Li2Ni3Ge (R-3m)
functional: r²SCAN
total magnetic moment: 0.00 μB per formula unit

YCo3Ni2 (P6/mmm)
functional: r²SCAN
total magnetic moment: 5.78 μB per formula unit